Calculated properties

HSE06 predicts that CsTlTi4V6O24 (space group R-3) (temperature: 300) has a BTE-predicted c-direction phonon thermal conductivity κph at room temperature in HSE06 of 1.50 W/m·K.

HSE06 predicts that ZnGeN2 (space group I-42d) (temperature: 300, grain: 20) has a BTE-predicted c-direction phonon thermal conductivity κph at room temperature in HSE06 of 70.49 W/m·K.